Computed values

InZn₅Ca₂ [Cmcm, #63]
functional: r2SCAN
CIELAB lightness L*: 85
CIE a*: 0.00
CIE 1976 b* coordinate: 10
chroma (C*_ab): 10